Calculated properties

- zinc-blende CdSe: bond-order (force field) unit cell volume 220.8 Å³, number of atoms in the cell 8, volume per atom 27.60 Å³
- 2H-CuScO2 [P63/mmc]: PET-OMat-S (machine-learned potential) unit cell volume 104.5 Å³, number of atoms in the cell 8
- Ga2 Se1 Te2 [R3m]: rev-vdW-DF2 unit cell volume (hexagonal axes) 381.5 Å³, number of atoms in the cell 15, volume per atom 25.43 Å³
- Au1 Sn1 [Pnma]: PBEsol unit cell volume (8 atoms) 170.9 Å³
- Hf4CuZn [P4/mmm]: HSE06 unit cell volume (6 atoms) 116.9 Å³, volume per atom 19.48 Å³
- NaMo2S4 [Pnnm]: r2SCAN unit cell volume 270.6 Å³, number of atoms in the cell 14, volume per atom 19.33 Å³
- beta-Cu2Se: HSE06 unit cell volume (12 atoms) 198.0 Å³
- Hf1 In1 Sc2 [P4/mmm]: r2SCAN unit cell volume 91.14 Å³, number of formula units Z 1